Computed values

Formula  Symmetry  System  Theory  Remark  Result
wolframite-type MgMoO4  P2/c  interstitial Mo  HSE06  further charges may be stable  charge-state transition level (5+/6+) referenced to the VBM 1.06 eV; charge-state transition level (5+/6+) under the CBM 2.88 eV; charge-state transition level (2+/4+) referenced to the VBM 1.90 eV; charge-state transition level (2+/4+) under the CBM 2.05 eV
tetragonal Cu1 N1 Pt1 Sr2  P4/mmm, no. 123  -  r2SCAN  -  worst-axis resistivity scaling figure of merit ρ_0 × λ 102 ×10⁻¹⁶ Ω m²